r2SCAN meta-GGA run on FeV5 (Cmmm) finished: interband ε2 (3 eV) = 21, interband ε2 (5 eV) = 9.8
r2SCAN+rVV10 run on PdTe5 (P2/m) finished: density of states within about 0.4 eV of the Fermi level = 0.400 states/eV per atom
r2SCAN meta-GGA run on BiLa6O12 (R-3), neutral vacancy on the lanthanum sublattice (VLa), La-rich finished: formation energy = 11.51 eV
r2SCAN+rVV10 and r2SCAN run on Ag2GeTeS2 (Imm2) finished: strongest infrared line = 399 cm-1, strongest infrared line's intensity = 380 km/mol, total infrared intensity = 1228 km/mol, highest polar longitudinal frequency = 419 cm-1
r2SCAN meta-GGA run on Ba4Ru3NbO12 (R-3m) finished: electrons per atom (filled shells, Ba 5p) = 5.9, band centre from the Fermi level (filled shells, Ba 5p) = -12.51 eV, electrons per atom (filled shells, Ru 4d) = 6.0, band centre from the Fermi level (filled shells, Ru 4d) = -3.65 eV, electrons per atom (filled shells, Nb 4d) = 2.6, band centre from the Fermi level (filled shells, Nb 4d) = -5.37 eV
HSE06 hybrid DFT run on CaFe2O4-type calcium gallate finished: electronic permittivity = 3.80, refractive index = 1.95, birefringence = 0.037, reflectance below the gap = 0.103, electronic polarisability = 8.27 Å³ per formula unit [lab value: CaGa2O4 (phase not stated): refractive index 1.778 (at 589 nm, greatest principal value)]
HSE06 hybrid DFT run on NiZnC6N6 (Fm-3m) finished: theoretical smallest direct gap = 5.226 eV, hole mass (harmonic mean over directions) = 1.330 m_e
r2SCAN meta-GGA run on sodium tetrachlorobismuthate (P2/c) finished: density = 3.63 g/cm³, energy above competing phases = -8 meV/atom, cohesive energy = 2.90 eV/atom
r2SCAN meta-GGA run on K2HI2O6Cl (Pca2_1) finished: elastic constant (C44) = 14.5 GPa, elastic constant (C55) = 14.4 GPa, elastic constant (C66) = 18.9 GPa
PBEsol+DMFT run on AlCu3Ti2 (Cmmm) finished: largest lasting moment of a d shell in the paramagnet = 0.479 μB, largest instantaneous moment of a d shell = 1.720 μB, mass enhancement of the quasiparticles = 1.401
r2SCAN + spin-orbit coupling run on Bi2(SO4)(TeO3)2 (C2/c), electrons finished: Seebeck coefficient at 300 K (doping 1e+18 per cm³) = -672 μV/K, Seebeck coefficient at 300 K (doping 1e+19 per cm³) = -474 μV/K, Seebeck coefficient at 300 K (doping 1e+20 per cm³) = -279 μV/K, Seebeck coefficient at 300 K (doping 1e+21 per cm³) = -106 μV/K
r2SCAN meta-GGA run on Zn2BaF7 (Cmmm) finished: states at the Fermi level per eV per atom of its element (Ba 5d) = 0.004, states at the Fermi level per eV per atom of its element (Zn 3d) = 0.39, states at the Fermi level per eV per atom of its element (F 2p) = 0.43
r2SCAN meta-GGA run on AlGaPt2La (P4/nmm) finished: electrons per atom (filled shells, Ga 4s) = 1.2, band centre from the Fermi level (filled shells, Ga 4s) = -6.96 eV, electrons per atom (filled shells, Ga 4p) = 2.2, band centre from the Fermi level (filled shells, Ga 4p) = -3.29 eV, electrons per atom (filled shells, Al 3p) = 2.1, band centre from the Fermi level (filled shells, Al 3p) = -3.33 eV
HSE06 hybrid DFT run on PtTi2SiGe (I4/m) finished: density of states within about 0.4 eV of the Fermi level = 0.431 states/eV per atom
HSE06 with spin-orbit coupling run on Si2BP (I-42d) finished: band gap by HSE06 with spin-orbit coupling = 0.93 eV, inversion energy by HSE06 (negative if inverted) = 0.96 eV
r2SCAN meta-GGA run on Ti3Si (Pm-3m) finished: wavelength (dip in reflectance) = 650 nm, reflectance (dip in reflectance) = 49 %
SCAN+rVV10 run on Y4N3 (Pm-3m) finished: density of states within about 0.2 eV of the Fermi level = 0.362 states/eV per atom
r2SCAN meta-GGA run on Pt5NiMg6 (Cmmm) finished: permittivity at 633 nm (ε1) = -9.8, permittivity at 633 nm (ε2) = 17
r2SCAN meta-GGA run on Ga3InIr4Sr2 (P-4m2) finished: electrons per atom (filled shells, Ir 5d) = 8.3, band centre from the Fermi level (filled shells, Ir 5d) = -2.19 eV, electrons per atom (filled shells, In 5s) = 1.2, band centre from the Fermi level (filled shells, In 5s) = -6.13 eV, electrons per atom (filled shells, In 5p) = 2.0, band centre from the Fermi level (filled shells, In 5p) = -3.68 eV
r2SCAN+rVV10 run on NaCl (100) (Fm-3m)/Sm2O2S (01-11) (P-3m1) finished: work of separation = 0.646 J/m², shortest distance across = 2.34 Å, interface dipole = -0.606 eV
r2SCAN meta-GGA run on Ga2IrRhLa (I-4m2) finished: absorption of a small sphere in water (400 to 700 nm) = 18 μm²/μm³, absorption of a small sphere in water (700 to 1350 nm) = 5.9 μm²/μm³
r2SCAN meta-GGA run on GaCa3Si3 (Imm2) finished: absorption of a small sphere in water (400 to 700 nm) = 10 μm²/μm³, absorption of a small sphere in water (700 to 1350 nm) = 9.8 μm²/μm³
r2SCAN meta-GGA run on In3Mg9Sr (C2/m) finished: unscreened plasma energy of free electrons = 4.86 eV, least unscreened plasma energy over polarisations = 4.14 eV, lowest plasmon = 10.95 eV, plasmonic quality −ε1/ε2 at 633 nm = 1.1, sunlight absorbed by an opaque piece = 21 %, daylight through a 10 nm film = 19 %
TASK run on Hf3TiSe5Te3 (P3m1), +1.6% uniaxial strain along [1-100] finished: density of states within about 0.4 eV of the Fermi level = 0.223 states/eV per atom
r2SCAN+U run on Mg7NiSi4O16 (P-1) finished: magnetic moment = 0.07 μB/atom
G0W0@r2SCAN, plus r2SCAN's shift by spin-orbit coupling run on Sn2K2S5 (C2/c), on the r2SCAN+rVV10 structure finished: theoretical least direct gap = 3.00 eV
r2SCAN + spin-orbit coupling run on C16H16N2O4S (P21) finished: valence spin splitting = 0.00 meV, conduction spin splitting = 0.00 meV
r2SCAN meta-GGA run on FeErB4 (Pbam) finished: resistivity times mean free path along worst axis = 49.9 ×10⁻¹⁶ Ω m²
r2SCAN+rVV10 run on PtCa3Ba (I4mm) finished: volume = 38.9 Å³/atom
HSE06 hybrid DFT run on Ga2Si2O7 (P2_1/c), hydrogen interstitial defect (H_i) finished: transition level above valence band (+1/-1) = 4.80 eV, transition level below conduction band (+1/-1) = 1.03 eV
r2SCAN + spin-orbit coupling run on Ir3HfB4 (P6_3/m), conduction-band electrons (remark: The undoped crystal's own electrons and holes change the coefficient by 10 μV/K or more up to 10²¹ per cm³ at 300 K, up to 10²¹ at 600 K and up to 10²¹ at 900 K, and the second set's often at heavier doping and lower temperature too. Those values, of which some even have their sign reversed, hang on the overlap, and on giving electrons and holes the same relaxation time. r2SCAN can close a real gap. HSE06 gives these bands no gap) finished: Seebeck coefficient at 900 K (doping 1e+18 per cm³) = 0 μV/K, Seebeck coefficient at 900 K (doping 1e+19 per cm³) = 0 μV/K, Seebeck coefficient at 900 K (doping 1e+20 per cm³) = 1 μV/K, Seebeck coefficient at 900 K (doping 1e+21 per cm³) = 8 μV/K
HSE06 hybrid DFT run on PdK2RbF5 (110) surface (P4/mbm), half a plane of Rb2F2 termination above K, from the bulk band edges finished: surface ionization energy = 6.75 eV